DFT results

| crystal | symmetry | method | formation energy [eV/atom] |
|---|---|---|---|
| SnGe3Si | Imm2 | PET-OMAD-S (machine-learned potential) | 0.05 |
| ZnAl2SnN4 | I-4 | DFT (r2SCAN) | -0.85 |